Simulation summary

## Rb2KAlF6 in Fm-3m
r2SCAN results
conventional cell volume (40 atoms): 648.4 Å³

## Mg4GeSiO8 in P3m1
rigid-ion Morse (force field) results
conventional cell volume (14 atoms): 155.3 Å³
volume per atom: 11.10 Å³